First-principles data

## NbBr4 (space group C2/m), (100)-oriented surface, terminated by Br over Br and 2 Br, from the bulk band edges
HSE06 hybrid DFT results
surface ionization potential (IP): 6.7 eV

## beta-NaFeO2-type MgSnN2
r2SCAN shifted to the HSE06 gap results
n (E ∥ a, λ = 589 nm): 2.44
refractive index n_b at 589 nm: 2.41
refractive index n in the crystallographic c direction at λ = 589 nm: 2.49

## Li4BiMnO6 (space group C2)
r2SCAN+U results
m_n* at 14° to the bc-plane normal: 0.72 m₀
m_e* along b: 0.78 m₀
electron effective mass at 14° from the c axis: 1.3 m₀

## Ag6In5Ga (space group Immm)
r2SCAN meta-GGA results
width of the photon-energy range with hyperbolic dispersion: 0.00 eV
mean imaginary part of the interband dielectric function from 800 to 2500 nm: 20

## Mn13Fe2 (space group P-1)
r2SCAN meta-GGA results
net magnetic moment μ: 0.0 μB/atom

## Hf5NbRu4 (space group P4/mmm)
r2SCAN meta-GGA results
electric field gradient (EFG) V_zz at niobium nuclei: 4.41 ×10²¹ V/m²
η of the EFG at Nb: 0.00
Nb quadrupolar coupling constant C_Q (absolute value): 34.1 MHz
highest nuclear quadrupole resonance frequency of niobium: 5.69 MHz

## Sr2Ca2BiSbO (space group I4mm)
r2SCAN+rVV10 and r2SCAN results
Fröhlich α (electrons): 0.843
stabilisation energy of the electron polaron: 22 meV
electron effective mass including polaronic renormalisation: 0.25 m₀
α_h: 1.09
hole-polaron binding energy E_b: 29 meV
polaron-renormalised hole mass: 0.46 m₀

## CuScOS (space group R-3m)
r2SCAN shifted to the HSE06 gap results
RI at 589 nm (polarization ⊥ c): 2.82
refractive index n in the crystallographic c direction at λ = 589 nm: 3.00

## Sc4SiSe3 (space group I4/mmm)
r2SCAN meta-GGA results
Sc-projected ⟨ω_ph⟩: 185 cm-1
Si-projected ⟨ω_ph⟩: 298 cm-1
Se-projected ⟨ω_ph⟩: 155 cm-1

## AlTa6C3S6 (space group C2/m)
r2SCAN meta-GGA results
Al 3p partial density of states at the Fermi level per eV per Al atom: 0.039
Ta 5d partial density of states at the Fermi level per eV per Ta atom: 0.47
C 2p partial density of states at the Fermi level per eV per C atom: 0.052
S 3p partial density of states at the Fermi level per eV per S atom: 0.098

## Sr2Rh4Sn3Ge (space group P-4m2)
r2SCAN meta-GGA results
elastic constant C11: 138 GPa
elastic constant C12: 80.1 GPa
elastic constant C13: 87.2 GPa
elastic constant C33: 132 GPa
elastic constant C44: 34.4 GPa
elastic constant C66: 33.7 GPa

## Ba3CaLa2Cu6O13 (space group Cm)
r2SCAN shifted to the HSE06 gap results
long-wavelength index of refraction: 2.37
ion-clamped dielectric constant: 5.62
n(589 nm): 2.67
long-wavelength Δn: 0.462
optical anisotropy Δn (589 nm): 0.755
direct optical absorption onset E_onset at 1 μm⁻¹: 2.66 eV

## Co2Ni4Pd3 (space group C2/m)
r2SCAN meta-GGA results
shear elastic modulus: 69.2 GPa
elastic modulus (E): 186 GPa
Poisson's coefficient ν: 0.34
mass per unit volume: 10.2 g cm⁻³
bulk modulus: 198 GPa
universal elastic anisotropy (A_U): 2.5

## NiPt2Au (space group R-3m)
r2SCAN meta-GGA results
plasma energy: 6.94 eV
root mean square (RMS) electron velocity on the Fermi surface: 7.29 ×10⁵ m/s
ρ_0λ product: 7.90 ×10⁻¹⁶ Ω m²
min. plasma freq.: 5.21 eV
maximum plasma frequency: 7.66 eV
product of resistivity and electron mean free path along the most favourable axis: 6.35 ×10⁻¹⁶ Ω m²

## MgHgZn2O4 (space group P3m1)
DFT (PBEsol) results
lowest optical-branch frequency at the BZ center (negative for an imaginary mode): 20.62 cm-1

## Cs2TlMnCl6, (110)-oriented film, ca. 8 Å thick, in the ordered crystal's own setting
HSEsol results
remark: doubtful: this k-mesh is coarse for a metal
CBM depth below vacuum: 5.3 eV

## Ho3GaO6 (space group Cmc21), at a temperature of 300 K
r2SCAN meta-GGA results
median free path of the heat carriers: 70 nm
median velocity of the phonons responsible for heat conduction: 2.7 km s⁻¹
median phonon lifetime (heat-carrying modes): 21 ps

## Gd5Po2O10Cl3 (space group C2/m)
r2SCAN meta-GGA results
remark: One compound that might be among its lowest competing phases, Po6Cl7 (structure by analogy, space group Pnnm, with 104 atoms in its primitive cell), went uncalculated, so the energy above the hull may be too low
E above hull: 0.0 meV/atom

## NiPtGe2 (space group Pmn21)
r2SCAN meta-GGA results
plasma energy: 4.47 eV
root mean square (RMS) electron velocity on the Fermi surface: 6.32 ×10⁵ m/s
ρ_0λ product: 16.4 ×10⁻¹⁶ Ω m²
min. plasma freq.: 4.22 eV
maximum plasma frequency: 4.67 eV
product of resistivity and electron mean free path along the most favourable axis: 14.7 ×10⁻¹⁶ Ω m²

## Ti3WN6 (space group R3)
r2SCAN meta-GGA results
net magnetic moment μ: 0.0 μB/atom

## K2SbCl3F2 (space group P212121)
r2SCAN meta-GGA results
elastic constant C11: 21.1 GPa
elastic constant C12: 13.3 GPa
elastic constant C13: 11.2 GPa
elastic constant C22: 26.2 GPa
elastic constant C23: 15.8 GPa
elastic constant C33: 30.4 GPa

## Ba2NiAsN (space group P4/mmm)
r2SCAN meta-GGA results
volume-specific absorption cross-section σ_abs/V of a small sphere in H₂O (400–700 nm): 22 μm²/μm³
volume-specific absorption cross-section σ_abs/V of a small sphere in H₂O (700–1350 nm): 3.4 μm²/μm³

## SiP2O7 (space group P63/m)
r2SCAN meta-GGA results
bulk modulus B_0: 95 GPa

## BaSr2F6 (space group I4/mmm)
r2SCAN shifted to the HSE06 gap results
RI at 589 nm (polarization ⊥ c): 1.48
refractive index n in the crystallographic c direction at λ = 589 nm: 1.49